rhombohedral Ce1 Rb3 Se8 Tb3 (R-3m) by r2SCAN+rVV10 -> distance to the next valence band 0.00 eV
monoclinic Ca2 Ga1 Rh1 (P2<sub>1</sub>/m) by r2SCAN -> interband ε2 (0.5 eV) 45, interband ε2 (0.75 eV) 33, interband ε2 (1 eV) 30, interband ε2 (1.25 eV) 24, interband ε2 (1.5 eV) 15, interband ε2 (2 eV) 12
LaMn4Ga8 (I4/mmm) by r2SCAN -> nearest neighbours (Mn–Ga) 2.62 Å, nearest neighbours (La–Ga) 3.11 Å
monoclinic F7 Hf1 In3 (Cm), conduction electrons by r2SCAN + SOC -> Seebeck coefficient at 300 K (doping 1e+18 per cm³) -530 μV/K, Seebeck coefficient at 300 K (doping 1e+19 per cm³) -332 μV/K, Seebeck coefficient at 300 K (doping 1e+20 per cm³) -144 μV/K, Seebeck coefficient at 300 K (doping 1e+21 per cm³) -33 μV/K
Ba2SiSe4 (P21/m), V on Si's site by r2SCAN+rVV10 with HSE06 band edges -> zero phonon line (hole capture at charge -1) 1.71 eV, relaxation energy (hole capture at charge -1) 0.48 eV, mean phonon energy (hole capture at charge -1) 23 meV, lower bound on the Huang Rhys factor (hole capture at charge -1) 20.9, classical barrier to nonradiative capture (hole capture at charge -1) 0.79 eV, emission peak if radiative (hole capture at charge -1) 1.23 eV
monoclinic Ca2 O6 Ru1 Sb1 (P2<sub>1</sub>/c) by r2SCAN -> volume 12 Å³ per atom
tetragonal Ag1 Na1 S4 Sn1 Zn1 (I-4) by PBEsol -> bulk modulus 51 GPa
leiteite (zinc metaarsenite), As-site vacancy (V<sub>As</sub>), site 4e at 0.01 0.73 0.09, in the growth that favours it most by r2SCAN+rVV10 with HSE06 band edges -> formation energy with Fermi level in mid gap 2.34 eV
wurtzite beryllium telluride, -1.2% biaxial strain in the (0001) plane by HSE06 -> theoretical band gap 2.9 eV; vs lab value: unstrained BeTe (F-43m): band gap 2.8 eV
Ba2OTe (P4/nmm), N on O's site by r2SCAN+rVV10 with HSE06 band edges -> unpaired electrons (charge +2) 1, unpaired electrons (charge +1) 0.00, unpaired electrons (charge 0) 1, unpaired electrons (charge -1) 0.00
monoclinic Fe1 Rh3 Ru1 (P2<sub>1</sub>/m), 99Ru Mössbauer parameters by r2SCAN -> isomer shift against Ru metal (Ru) -0.02 mm/s, quadrupole coupling (Ru) 0.05 mm/s, field gradient Vzz (Ru) 0.63 ×10²¹ V/m², field gradient's asymmetry (Ru) 0.41
YbMo2Al4 (I4/mmm) by r2SCAN (remark: metallic, and in good metals electrons carry most of the heat) -> bulk over shear modulus 1.51, longitudinal sound speed 6.18 km/s, transverse sound speed 3.66 km/s, mean sound speed 4.06 km/s, Debye temperature 469 K, minimum lattice thermal conductivity 1.1 W/(m K)
cubic ZnCo<sub>2</sub>O<sub>4</sub> (zinc cobaltite) (Fd-3m) by r2SCAN+U -> strongest infrared line 581 cm-1, strongest infrared line's intensity 2127 km/mol, total infrared intensity 3094 km/mol, highest polar longitudinal frequency 724 cm-1
orthorhombic Ba2 Nb2 O7 (Cmc2<sub>1</sub>) by r2SCAN -> electron density of states mass 1.8 m_e, effective density of conduction states at 300 K 6e+19 per cm³, distance to the next conduction band 0.06 eV, hole mass 3.4 m_e, hole density of states mass 10 m_e, effective density of valence states at 300 K 8.2e+20 per cm³
orthorhombic In1 Pt1 Te1 (Pca2<sub>1</sub>) by r2SCAN -> mean Bader basin volume (Pt) 23.9 Å³, mean Bader basin volume (In) 20.2 Å³, mean Bader basin volume (Te) 26.6 Å³
Cr4Al13Si4 (F-43m) by r2SCAN -> magnetic moment 0.1 μB per atom